With DFT-r2SCAN, we obtain for InKCl2F2 [P4/mmm] a nearest neighbours (In–F) of 2.08 Å, a nearest neighbours (In–Cl) of 2.48 Å and a nearest neighbours (K–Cl) of 3.36 Å.
Calculations on NH4AsO2 [P21/c] with r2SCAN+rVV10 yield a bulk modulus of 26 GPa.
Calculations on CdLiPSe4 [I-4] with r2SCAN+rVV10 yield a hole mass (in the ab plane) of 0.89 m_e and a hole mass (along c) of 0.99 m_e.
With r2SCAN+rVV10 with HSE06 band edges, we obtain for an oxygen vacancy defect in BaOHI [Pnma] (in the growth that favours it most) a formation energy with Fermi level at valence band top (charge +2) of -1.40 eV, a formation energy with Fermi level at valence band top (charge 0) of 1.46 eV and a formation energy with Fermi level at valence band top (charge -1) of 7.09 eV.
Calculations on Zn4Ag2Ca [I4/mmm] with DFT-r2SCAN yield a colour CIELAB (L*) of 77, a colour CIELAB (a*) of 3, a colour CIELAB (b*) of -6 and a colour CIELAB (C*) of 7.
Calculations on monoclinic CoNa2SiO4 with r2SCAN+U yield a shear modulus of 31 GPa and a Young's modulus of 82 GPa.
With r2SCAN+rVV10, we obtain for InAu2CuTe4 [I-42m] a shear modulus of 11.1 GPa, a Young's modulus of 31.4 GPa, a Poisson ratio of 0.41, a density of 7.62 g/cm³, a hydrostatic bulk modulus of 59.1 GPa and a universal anisotropy index of 2.0.
Calculations on ReNiF6 [R-3] with r2SCAN+U yield an effective density of valence states at 300 K of 2e+21 per cm³, a distance to the next valence band of its spin of 0.00 eV and a distance to the valence top of the other spin of 2.69 eV.
Calculations on Zn3Cd2MgS6 [P3m1] with DFT-r2SCAN yield a lowest optical phonon at the zone centre (negative if imaginary) of 29.25 cm⁻¹, a mean electronic relative permittivity of 5.170 and a long-wavelength refractive index (mean over directions) of 2.274.
Calculations on Al4PdY [Cmcm] with DFT-r2SCAN yield a width of hyperbolic range of 0.00 eV and a mean interband ε2 from 800 to 2500 nm of 37.
With DFT-HSE06, we obtain for AgMgNaF6 [P312] (remark: doubtful: the cells may be in different spin or electronic states, so their differences needn't come from the stated change) a calculated band gap of 0.00 eV.
With DFT-r2SCAN, we obtain for Nb3N2 [R-3c] a free path beyond which half of the heat is carried at 300 K by the Boltzmann equation in r2SCAN of 109.8 nm and a share of the heat-carrying phonons' scattering that is by four-phonon collisions in r2SCAN at 300 K of 11.07 %.
With HSE06 + SOC, we obtain for hole transport in PtCuAsS2 [Cmc21] a Seebeck coefficient at 300 K (doping 1e+18 per cm³) of 413 μV/K, a Seebeck coefficient at 300 K (doping 1e+19 per cm³) of 221 μV/K, a Seebeck coefficient at 300 K (doping 1e+20 per cm³) of 71 μV/K and a Seebeck coefficient at 300 K (doping 1e+21 per cm³) of 30 μV/K.
With HSE12s, we obtain for MoK2Br6 [R-3] a net moment of 0.22 μB per atom.
With r2SCAN+D3(BJ), we obtain for AlIn2Y2N5 [R-3m] (+1.5% shear strain between [0001] and [11-20]) a calculated smallest direct gap of 2.064 eV.
With DFT-r2SCAN, we obtain for Mg5Ag6In [Immm] an elastic constant (C44) of 56.3 GPa, an elastic constant (C55) of 15.3 GPa and an elastic constant (C66) of 56.0 GPa.